In₈N₂As₄BiSb in Cm / r²SCAN / cell volume (32 atoms): 857.7 Å³